Computed values

| formula | symmetry | system | theory | remark | result | lab value |
|---|---|---|---|---|---|---|
| amorphous zirconia with a CuTc overlayer | - | - | r²SCAN with HSE06 band edges | a learned potential made the glass; doubtful | φBp 3.79 eV | - |
| SnAg₂SrSe₃S | P1, No. 1 | - | r²SCAN+SOC | - | electronic band gap at the r2SCAN+SOC level 0.28 eV | - |
| Na₂HPO₄ | P2₁, No. 4 | - | r2SCAN | - | average Bader charge of Na 0.89 e; average Bader charge of H 0.65 e; average Bader charge of P 3.85 e; average Bader charge of O -1.57 e | - |
| Hf₂Sc₅LuN₈ | Immm, No. 71 | - | PBEsol | - | formation energy from the elements -2.12 eV/atom | - |
| Cs2Cu3IrF12 | R-3m | - | r2SCAN | - | calculated smallest direct band-gap energy Eg,dir 0.54 eV | - |
| Mn₃Cd₃Se₄Te₂ | P3m1, No. 156 | - | MACE-MPA-0 (machine-learned potential) | not the ground state | formation energy from the elements -0.45 eV/atom | - |
| Hf4CN | Imma | - | r2SCAN | - | average volume of hafnium atoms by Bader partitioning 17.2 Å³; average volume of carbon atoms by Bader partitioning 14.2 Å³; average volume of nitrogen atoms by Bader partitioning 12.0 Å³ | - |
| zinc-blende SiGe | F-43m | Sb on Si's site next to a vacancy of Ge, an ordered alloy | HSE06 | Sb_Si–v_Ge(0) can rearrange into a lower defect; Sb_Si–v_Ge can rearrange into a lower defect | defect magnetic moment μ in the q = 0 state 1 μB | - |
| Sn2PbSi | P3m1 | - | r2SCAN | - | wavenumber of the lowest-lying optical phonon at the Brillouin zone centre (negative if imaginary) 23.48 cm-1 | - |
| Ir₂YCa | P4/mmm, No. 123 | - | HSE06 | - | wavenumber of the lowest-lying optical phonon at the Brillouin zone centre (negative if imaginary) 102.3 cm-1 | - |
| Nb₂O₅ | P1, No. 1 | - | r²SCAN shifted to the HSE06 gap | - | n(0) 2.15; optical dielectric constant 4.63; refractive index at 589 nm 2.22; optical birefringence (λ → ∞) 0.022; optical anisotropy Δn (589 nm) 0.031; Abbe's number 22 | Nb2O5 (B, C2/c): refractive index = 2.64 (at 632.8 nm) |
| CaTiB₂O₆ | R3̄, No. 148 | at 300 K | r2SCAN | - | cubic force at classical thermal amplitudes (% of harmonic) 14; four-phonon percentage of the total scattering rate of heat-carrying phonons 5; off-diagonal contribution to lattice thermal conductivity in percent 4 | - |
| Al₂Au₈Mn | P1̄, No. 2 | - | r2SCAN | - | rigidity modulus 25.7 GPa; elastic modulus 72.2 GPa; lateral contraction ratio ν 0.41; ρ 14.7 g/cm³; bulk modulus 124 GPa; universal anisotropy factor AU 1.7 | - |
| AgYCaTe₂Se | Cmcm, No. 63 | - | r²SCAN+rVV10 | - | ΔE_hull 60 meV atom⁻¹; atomisation energy per atom 4.35 eV/atom; ρ 5.81 g/cm³; ΔEf with SOC -1.440 eV/atom | - |
| OsPtSrO₆ | P312, No. 149 | - | r2SCAN | - | NV (300 K) 4.3e+20 cm⁻³; valence-band separation Ev1 − Ev2 within the VBM spin channel 0.16 eV; depth of the opposite-spin valence-band top below the VBM 0.55 eV | - |
| AuBi₂Se₂ | P2₁/m, No. 11 | - | r²SCAN+rVV10 | - | density of states at the Fermi level with spin-orbit coupling 0.23 per eV per atom | - |
| ZnBa₂O₃ | C2/c, No. 15 | - | r2SCAN | - | orientationally averaged clamped-ion permittivity 4.00; average static dielectric constant 18.7; average polar optical phonon energy ħω_po 49 meV; average phonon energy 28 meV | - |
| olivine MnLiAsO₄ | - | (121) facet | r²SCAN+U | - | surface energy 0.81 J/m² | - |
| a-La₂O₃-HfO₂ (molar ratio 40.8:59.2) | - | - | r²SCAN with HSE06's shift | a learned potential made the glass | calculated Tauc bandgap Eg 5.284 eV; refractive index at 633 nm 2.064 | - |
| quaternary Heusler CoFeMnSi | - | - | r2SCAN | - | Fermi-level density of states 0.30 per eV per atom | - |
| AgCu2AsTe4 | I-42m | - | r2SCAN | - | rigidity modulus 19 GPa; elastic modulus 50 GPa | - |
| Ga₂CuNi₂ | P4/mbm, No. 127 | - | r2SCAN | - | bare conduction-electron plasma energy Ep 5.38 eV; smallest eigenvalue of the unscreened plasma frequency tensor 5.02 eV; lowest plasmon excitation energy 14.71 eV; absorptance averaged over the solar spectrum in the opaque limit 43 %; T_vis of a 10 nm film 21 %; hyperbolic window width 0.00 eV | - |
| ordered Mo₀.₅W₀.₅Se₁.₇₅S₀.₂₅ | Cm, No. 8 | -1.5% uniaxial strain along [001] | rVV10 | - | V/N 20.8 Å3/atom | - |
| ZnPtYb | Pnma, No. 62 | - | r2SCAN | - | bare conduction-electron plasma energy Ep 3.44 eV; smallest eigenvalue of the unscreened plasma frequency tensor 3.04 eV; lowest plasmon excitation energy 13.82 eV; localised surface plasmon Q factor (−ε1/ε2) for 633 nm light 0.37; absorptance averaged over the solar spectrum in the opaque limit 38 %; T_vis of a 10 nm film 28 % | - |